DFT results

Sr2Ge2Se5 (space group P2_1/c, monoclinic), strontium vacancy, site 4e at 0.01 0.16 0.47, in the growth that favours it most / r2SCAN+rVV10 with HSE06 band edges (remark: further charges may be stable) / formation energy ΔE_f with the Fermi level at the center of the bandgap: 1.15 eV